Calculated properties

Co2 Mg1 O8 V2 [C2/m, #12] by r2SCAN+U → cell volume (26 atoms) 286.0 Å³, volume per atom 11.00 Å³
Co1 Fe6 Si1 [P4/mmm, #123] by r2SCAN+rVV10 → cell volume 90.48 Å³, number of atoms in the cell 8
Nb1 O6 Sr2 Ti1 [P4/mmm, #123] by MACE-MPA-0 (machine-learned potential) → cell volume 129.9 Å³, number of atoms in the cell 10
La4 Mn3 Ru1 Si4 [P4̄m2, #115] by r²SCAN → cell volume 261.1 Å³, number of formula units Z 1
CdGeBi2 [I-42d] by HSE06 → cell volume 556.1 Å³, number of atoms in the cell 16
alpha-Sn [Fd3̄m, #227] by GFN1-xTB (tight binding) → cell volume 275.4 Å³, number of atoms in the cell 8
Au1 Cu4 Ru1 [Pmmm, #47] by PBEsol → cell volume 76.40 Å³, number of formula units Z 1
Pt1 S1 Si1 [Pca2₁, #29] by r²SCAN → cell volume 196.1 Å³, number of atoms in the cell 12
w-AlN by PBEsol → cell volume 41.90 Å³, number of atoms in the cell 4
Ge1 Sn1 Te3 [P3̄1m, #162] by rVV10 → cell volume 330.3 Å³, number of atoms in the cell 10
Ba1 Pb3 [R3̄m, #166] by TPSS → cell volume (hexagonal axes) 1213 Å³, number of formula units Z 9
Sr3Si2SnGe [Imm2] by PBEsol → cell volume 380.0 Å³, number of formula units Z 2
Hg2 Mo1 O4 [P2/c, #13] by r²SCAN → cell volume (14 atoms) 270.8 Å³, volume per atom 19.34 Å³
Au1 Bi1 Ca2 [P4/mmm, #123] by r2SCAN+rVV10 → cell volume (4 atoms) 106.5 Å³, volume per atom 26.62 Å³
F7 K1 Sn1 Zr1 [Cmcm, #63] by r2SCAN+rVV10 → cell volume 692.8 Å³, number of formula units Z 4, volume per atom 17.32 Å³
chalcopyrite CuGaTe₂ [I4̄2d, #122] by r2SCAN+rVV10 → cell volume (Z = 4) 430.6 Å³